Computed values

With r²SCAN+rVV10, we obtain for In and S on each other's sites in In2S in P31m (charge: 0) a swap energy ΔE_swap for two nearby atoms of 0.84 eV.
Calculations on Bi and Ca on each other's sites in Ca4Bi2O in I4/mmm (charge: 0) with r²SCAN+rVV10 yield a swap energy ΔE_swap for two nearby atoms of 7.22 eV.
With r2SCAN, we obtain for one arsenic and one palladium atom with their lattice sites swapped in Pd₄Ca₃As₄ in Immm (charge: 0) a swap energy ΔE_swap for two nearby atoms of 1.12 eV.
Calculations on Mn and Si on each other's sites in MnSiN2 in Pna21 (charge: 0) with r2SCAN yield a swap energy ΔE_swap for two nearby atoms of 2.67 eV.
Calculations on one iron and one manganese atom with their lattice sites swapped in Fe₃MnB₄ in Pm (charge: 0) with r2SCAN yield a swap energy ΔE_swap for two nearby atoms of -0.02 eV.
With r2SCAN, we obtain for Ni and Pt on each other's sites in NiPt3 in P4/mmm (charge: 0) a swap energy ΔE_swap for two nearby atoms of 0.38 eV.
With r2SCAN, we obtain for one iron and one germanium atom with their lattice sites swapped in Fe₄YGe₂ in P4₂/mnm (charge: 0) a swap energy ΔE_swap for two nearby atoms of 1.58 eV.
Calculations on one copper and one gadolinium atom with their lattice sites swapped in CuGd₂O₄ in I4/mmm (charge: 0) with r2SCAN yield a swap energy ΔE_swap for two nearby atoms of 1.86 eV.
With r2SCAN, we obtain for one magnesium and one ruthenium atom with their lattice sites swapped in Ru₂MgO₆ in P4₂/mnm (charge: 0) a swap energy ΔE_swap for two nearby atoms of 0.94 eV.
Calculations on one nickel and one selenium atom with their lattice sites swapped in heazlewoodite-type Ni₃Se₂ (charge: 0) with r2SCAN yield a swap energy ΔE_swap for two nearby atoms of 5.42 eV.
With r2SCAN, we obtain for one cobalt and one manganese atom with their lattice sites swapped in Heusler MnCo₂Ge (charge: 0) a swap energy ΔE_swap for two nearby atoms of 1.04 eV.